Simulation summary

r2SCAN+rVV10 run on SrIrGe2 [R-3m] finished: D(E) averaged from about 0.2 eV below to about 0.2 eV above E_F = 0.554 states/eV per atom, average Fermi velocity = 4.274 10⁵ m/s
HSE06 hybrid DFT run on VIr5(1 0 0) surface [Cmmm], thickness t = 7.6 Å finished: D(E) averaged from about 0.2 eV below to about 0.2 eV above E_F = 0.744 states/eV per atom
HSE03 run on RhNiAl2 [Cmmm] (remark: doubtful: it relaxed to a cell whose proportions differ from the given one's by over 8%) finished: D(E) averaged from about 0.2 eV below to about 0.2 eV above E_F = 0.306 states/eV per atom, average Fermi velocity = 7.506 10⁵ m/s
SOGGA run on AgCu3, (110) film, about 8 Å thick ({100} on the underlying cubic axes), with Pt for the outermost Ag (remark: doubtful) finished: D(E) averaged from about 0.2 eV below to about 0.2 eV above E_F = 0.294 states/eV per atom